Simulation summary

Within r²SCAN+rVV10, BaGa2SnSe6 (space group C2/c) is found to have an EFG V<sub>zz</sub> (Ba) of 8.57 ×10²¹ V/m², a Ba quadrupolar asymmetry parameter η<sub>Q</sub> of 0.72, an absolute value of eQV_zz/h at the barium nucleus of 48.9 MHz, a highest nuclear quadrupole resonance frequency of barium of 26.5 MHz, an EFG V<sub>zz</sub> (Ga) of -3.83 ×10²¹ V/m² and a Ga quadrupolar asymmetry parameter η<sub>Q</sub> of 0.32.

Ta<sub>4</sub>GeC<sub>2</sub>P (space group No. 187) was studied in DFT (r2SCAN), where its DOS(E<sub>F</sub>) equals 0.25 per eV per atom.

The (101) surface of Ru<sub>2</sub>Al<sub>3</sub> (space group No. 139) (6.0 Å film) was studied in DFT (r2SCAN), where its DOS within ~0.2 eV of E<sub>F</sub> equals 0.465 states/eV per atom.

Within r²SCAN+U+rVV10 shifted to the HSE06 gap, LaAg2MnCl8 (space group P-1) is found to have a refractive index extrapolated to infinite wavelength of 2.05, an electronic contribution to the dielectric constant of 4.19, a n(589 nm) of 1.75, a static electronic birefringence of 0.337, a Δn at 589 nm of 0.663 and a threshold energy for direct absorption of 1 per micrometer of 1.59 eV.